First-principles data

Pd substituting for Ga in hexagonal GaTe (space group P63/mmc) (1 in 16) was studied in r²SCAN+D3(BJ) (remark: doubtful: it includes the strain energy of another functional's geometry), where its substitution energy E_sub equals 1.26 eV.
Within PET-OMat-S (machine-learned potential), a Mn substitutional on Pt (Mn_Pt) in In2 Pt1 (space group Fm3̄m) (1 in every 8 substituted) is found to have a substitution energy E_sub of 2.23 eV.
Within HSE, a Ga substitutional on Mg (Ga_Mg) in Cd1 Mg1 S1 Se1 (space group P4/mmm) (1 in every 8 substituted) (remark: doubtful: this method may have relaxed the cell to another structure than the given one) is found to have a substitution energy E_sub of 2.48 eV.
A Rh substitutional on Zn (Rh_Zn) in wurtzite zinc monoxide (1 in every 18 substituted) was studied in DFT-LDA (remark: doubtful: it includes the strain energy of another functional's geometry), where its substitution energy E_sub equals 4.91 eV.
Within GGA-PBEsol, an Au substitutional on Cu (Au_Cu) in Al1 Cu1 Ni1 Zr1 (space group F4̄3m) (1 in every 8 substituted) is found to have a substitution energy E_sub of -0.01 eV.